Simulation summary

At the a learned potential, harmonic, on a structure that the potential relaxed and DFT didn't level, RbLa2CuTeS3 in Cmcm (element: Cu) shows an upper edge divided by lower edge of the lowest-frequency gap in the phonon spectrum computed with a machine-learning force field (1 without a gap) of 1.04, an EZP (ML potential) of 26.7 meV atom⁻¹, a harmonic lattice entropy at 298 K from ML force field phonons of 312.8 J/(mol K), an average vibrational frequency of Cu from a machine-learning potential of 95 cm⁻¹ and an rms displacement of Cu along one axis at 298 K from a machine-learned potential of 0.143 Å. According to harmonic phonons (r2SCAN+U, with PBEsol+U's Born charges), LiCo2AlO4 in Pmn2_1 has a vibrational entropy at 298 K (r2SCAN+U) of 136.8 J/(mol K), a lowest vibrational frequency among modes that double the unit cell (r2SCAN with Hubbard U, negative for an unstable mode) of 78 cm⁻¹, a ratio of upper to lower edge of the lowest phonon band gap (r2SCAN+U, 1 if no gap) of 1.08, a highest Γ-point phonon frequency without LO-TO splitting (r2SCAN+U) of 734 cm⁻¹, a lowest phonon frequency ω_min in r2SCAN+U (negative if imaginary, otherwise set to 0) of 0 cm⁻¹ and a softest zone-centre optic mode frequency (r²SCAN+U, negative when imaginary) of 109 cm⁻¹.